Computed values

dolomite-type BaSn(BO$_{3}$)$_{2}$
functional: HSE06
magnetic moment per formula unit: 0.00 μB

YAsS in Pnma, #62
functional: r2SCAN
magnetic moment: 0.00 μB/formula unit

VFe$_{2}$Ru in F$\bar{4}$3m, #216
functional: r2SCAN
total spin moment: 4.9 μB per formula unit

Bi2O3 in R3
functional: r2SCAN
total magnetic moment: 0.00 μB per formula unit

Cs$_{2}$HfSe$_{3}$ in C2/m, #12
functional: r²SCAN+rVV10
total magnetic moment: 0.00 μB/formula unit

TaNbFe$_{6}$ in P4/mmm, #123
functional: PBEsol
remark: another spin order may be lower
total spin moment: 5.64 μB/formula unit

Ni$_{5}$RhCu$_{2}$ in Immm, #71
functional: r2SCAN
magnetic moment per formula unit: 3.95 μB

Mg3HgO2F4 in Ibca
functional: HSE06
total spin moment: 0.00 μB/formula unit

Sr2BeSi2O7 in P-421m
functional: r2SCAN
total spin moment: 0.00 μB/formula unit

Co$_{2}$InAsO$_{6}$ in R3, #146
functional: PBE+U
total spin moment: 0.00 μB per formula unit

MnFeNi$_{2}$B$_{4}$ in Pm, #6
functional: r2SCAN
magnetic moment: 0.00 μB per formula unit

majindeite (Mg$_{2}$Mo$_{3}$O$_{8}$)
functional: r²SCAN+U
total magnetic moment per formula unit: 0.00 μB

CuNi$_{9}$O$_{10}$ in P$\bar{1}$, #2
functional: r2SCAN
total magnetic moment: 1.0 μB/formula unit

Hf9Pb2C8 in R-3m
functional: r²SCAN+rVV10
total spin moment: 0.00 μB per formula unit

NaBiS$_{2}$ in Fd$\bar{3}$m, #227
functional: r²SCAN+rVV10
net moment: 0.00 μB/formula unit

MgBe$_{3}$O$_{4}$ in Pna2$_{1}$, #33
functional: HSE06
total magnetic moment: 0.00 μB per formula unit

Gd$_{6}$Hg$_{2}$N in P4/mmm, #123
functional: r2SCAN
net moment: 46.14 μB/formula unit

Hf4WCr in P4/mmm
functional: PBEsol
remark: another spin order may be lower
total spin moment: 0.90 μB per formula unit

WCo$_{4}$Pt in F$\bar{4}$3m, #216
functional: r²SCAN+rVV10
remark: another spin order may be lower
net magnetisation: 6.28 μB per formula unit

half-Heusler NbRuSb in F-43m
functional: r2SCAN
total magnetic moment per formula unit: 0.00 μB

Cu2MnSnTe4 in I-42m
functional: PBE
remark: other calculations of this phase find no net moment
total magnetic moment per formula unit: 4.57 μB

NaV$_{11}$O$_{17}$ in Cm, #8
functional: r2SCAN
remark: another spin order may be lower
net moment per formula unit: 2.00 μB

BaAg in Pnma, #62
functional: r2SCAN
total spin moment per formula unit: 0.00 μB

SrCaTiNbO$_{6}$ in F$\bar{4}$3m, #216
functional: r²SCAN+rVV10
net magnetisation: 0.00 μB per formula unit

TiNiCo$_{5}$ in P4/mmm, #123
functional: r2SCAN
remark: doubtful; another spin order may be lower
total magnetic moment per formula unit: 8.09 μB

GdSeI in Pmmn
functional: r2SCAN
magnetic moment: 0.00 μB/formula unit

VO$_{2}$ in Pbcn, #60
functional: LDA
total magnetic moment per formula unit: 1.00 μB

InAl$_{3}$Sb$_{4}$ in I$\bar{4}$2m, #121
functional: r2SCAN
total magnetic moment: 0.00 μB/formula unit

NaGa$_{2}$ in Imma, #74
functional: r2SCAN
magnetic moment per formula unit: 0.00 μB

CuMg$_{2}$InS$_{4}$ in Pmn2$_{1}$, #31
functional: HSE06
magnetic moment: 0.00 μB per formula unit

PdPtSe$_{2}$ in Pmmm, #47
functional: r2SCAN
total magnetic moment: 0.00 μB per formula unit

TaFe$_{2}$Ru in F$\bar{4}$3m, #216
functional: r2SCAN
magnetic moment: 4.95 μB per formula unit